crystal & symmetry & theory & result \\
\hline
orthorhombic Ir1 O4 Ru1 & Cmmm, orthorhombic & DFT (r2SCAN) & average QTAIM atomic volume of Ru 10.8 Å3; average QTAIM atomic volume of Ir 12.0 Å3; average QTAIM atomic volume of O 10.1 Å3 \\
monoclinic C3H9Al3NO14P3 & Cc, monoclinic & r2SCAN+rVV10 & elastic tensor component C11 91.6 GPa; elastic tensor component C12 29.0 GPa; elastic tensor component C13 18.3 GPa; elastic tensor component C22 82.5 GPa; elastic tensor component C23 22.9 GPa; elastic tensor component C33 68.5 GPa \\